Calculations on Mg₂Au₄Sn in No. 12 with r2SCAN meta-GGA yield an average imaginary part of the interband relative permittivity (800–2500 nm) of 68.
With r2SCAN meta-GGA, we obtain for ScIrSi in No. 62 an average imaginary part of the interband relative permittivity (800–2500 nm) of 19.